Calculated properties

Calculations on Sc₁₂MoC₇ [R3̄] with r2SCAN yield an energy above the convex hull of 38 meV atom⁻¹, an atomisation energy per atom of 5.90 eV atom⁻¹, a N(EF) of 0.54 per eV per atom, a Sommerfeld parameter γ from the bare DOS at EF of 25.2 mJ/(mol K²) and a density ρ of 3.68 g/cc.

Calculations on V2CrS4Se2 [P3m1] (+2.25% biaxial strain in the (0001) plane) with PBEsol+DMFT yield a coefficient of the T-linear term in the electronic heat capacity of 29.088 mJ/(mol K²).

Calculations on MnNi₅Sb [P4/mmm] with r2SCAN yield an energy above the convex hull of 98 meV atom⁻¹, an atomisation energy per atom of 4.24 eV atom⁻¹, a N(EF) of 0.63 per eV per atom, a Sommerfeld parameter γ from the bare DOS at EF of 10.36 mJ/(mol K²), a density ρ of 8.54 g/cc and a spin-orbit-corrected formation energy per atom of -0.090 eV atom⁻¹.

With r2SCAN+rVV10, we obtain for ZrSeCl [Pmmn] an energy above the convex hull of 11 meV atom⁻¹, an atomisation energy per atom of 5.15 eV atom⁻¹, a N(EF) of 0.44 per eV per atom, a Sommerfeld parameter γ from the bare DOS at EF of 3.12 mJ/(mol K²) and a density ρ of 4.75 g/cc.

Calculations on BaCaW₂O₈ [I4̄] with PBEsol yield an average ε∞ of 3.748, a directionally averaged linear coefficient of thermal expansion (CTE) at 300 K of 14.15 ppm/°C, a Grüneisen parameter at 300 K of 1.343, a heat capacity at 300 K under constant pressure of 235.3 J/(mol K), an entropy (298.15 K) of 295.6 J/(mol K) and a mean long-wavelength refractive index of 1.936.

Calculations on SrAu6Si2 [P4/mmm] with r2SCAN yield an energy above the convex hull of 19 meV atom⁻¹, an atomisation energy per atom of 3.84 eV atom⁻¹, a N(EF) of 0.26 per eV per atom, a Sommerfeld parameter γ from the bare DOS at EF of 5.40 mJ/(mol K²), a density ρ of 12.94 g/cc and a spin-orbit-corrected formation energy per atom of -0.329 eV atom⁻¹.

With r2SCAN, we obtain for Ag₄Au₄In [I4/mmm] a constant-volume heat capacity at 50 K of 133.2 J/(mol K), a constant-volume heat capacity at 100 K of 192.6 J/(mol K), a constant-volume heat capacity at 200 K of 216.0 J/(mol K), a constant-volume heat capacity at 298 K of 220.5 J/(mol K), a constant-volume heat capacity at 600 K of 223.2 J/(mol K) and a constant-volume heat capacity at 1000 K of 224.1 J/(mol K).

With r2SCAN, we obtain for Mn3Ni [Pmmn] an energy above the convex hull of 1 meV atom⁻¹, an atomisation energy per atom of 3.73 eV atom⁻¹, a N(EF) of 0.29 per eV per atom, a Sommerfeld parameter γ from the bare DOS at EF of 2.68 mJ/(mol K²) and a density ρ of 7.10 g/cc.

Calculations on LuNi₂Ge₂ [I4/mmm] (keeping the UNi₂Ge₂ lattice) with PBEsol+DMFT yield a coefficient of the T-linear term in the electronic heat capacity of 8.170 mJ/(mol K²).

Calculations on NiSiAsO [P4/nmm] with r2SCAN yield an energy above the convex hull of 782 meV atom⁻¹, an atomisation energy per atom of 4.33 eV atom⁻¹, a N(EF) of 0.49 per eV per atom, a Sommerfeld parameter γ from the bare DOS at EF of 4.68 mJ/(mol K²) and a density ρ of 5.39 g/cc.

Calculations on CrMn₆B₂ [Immm] with r2SCAN yield an energy above the convex hull of 105 meV atom⁻¹, an atomisation energy per atom of 4.02 eV atom⁻¹, a N(EF) of 0.56 per eV per atom, a Sommerfeld parameter γ from the bare DOS at EF of 11.88 mJ/(mol K²) and a density ρ of 6.45 g/cc.

Calculations on niobium(II) oxide (NbO) [P4/nmm] (keeping the VO lattice) with PBEsol+DMFT yield a coefficient of the T-linear term in the electronic heat capacity of 1.704 mJ/(mol K²). Experiment gives unstrained NbO (ordered defect NaCl, Pm-3m) a Sommerfeld coefficient of 2.48 mJ/(mol K²).

Calculations on the (101) Ta₄NiP surface [P4/mcc] (3.8 Å slab) with PBEsol+DMFT yield a coefficient of the T-linear term in the electronic heat capacity of 15.714 mJ/(mol K²).

With PET-OMAD-S (machine-learned potential), we obtain for KYTe₂ [R3̄m] a directionally averaged linear coefficient of thermal expansion (CTE) at 300 K of 19.52 ppm/°C, a Grüneisen parameter at 300 K of 1.427, a heat capacity at 300 K under constant pressure of 99.96 J/(mol K) and an entropy (298.15 K) of 177.48 J/(mol K).

Calculations on Np2AsN2 [P-3m1] with r2SCAN yield an energy above the convex hull of 0.0 meV atom⁻¹, an atomisation energy per atom of 5.71 eV atom⁻¹, a N(EF) of 0.58 per eV per atom, a Sommerfeld parameter γ from the bare DOS at EF of 6.80 mJ/(mol K²), a density ρ of 11.07 g/cc and a spin-orbit-corrected formation energy per atom of -1.506 eV atom⁻¹.

With r2SCAN, we obtain for Na₃Cd₃RuO₈ [R3̄m] an energy above the convex hull of 61 meV atom⁻¹, an atomisation energy per atom of 3.66 eV atom⁻¹, a N(EF) of 0.27 per eV per atom, a Sommerfeld parameter γ from the bare DOS at EF of 9.4 mJ/(mol K²) and a density ρ of 5.23 g/cc.